First-principles data

Hf3CO4 (Pnma)
functional: DFT (r2SCAN)
volume of the conventional unit cell: 349.8 Å³
number of atoms in the cell: 32

Nb2Se5 (No. 59)
functional: SevenNet-0 (machine-learned potential)
unit cell volume (Z = 2): 425.1 Å³